Simulation summary

At the r2SCAN level, SrB2S4 (space group Cccm) (at 300 K) shows an a-axis lattice thermal conductivity of 18 W m-1 K-1, a κph ∥ b of 4.1 W m-1 K-1 and a LTC along the c-axis of 3.9 W m-1 K-1. According to r²SCAN+rVV10, Sn2O3 (space group R-3) (at 300 K) has a lattice thermal conductivity (kL) of 20 W m-1 K-1, a kL (no isotope scattering) of 20 W m-1 K-1, a phonon thermal conductivity for a grain size of 100 nm of 7.2 W m-1 K-1, a lattice thermal diffusivity of 10 mm²/s, a CV of 1.95 MJ/(m³ K) and a heat-capacity-weighted anharmonic phonon linewidth as a percentage of frequency of 1.1.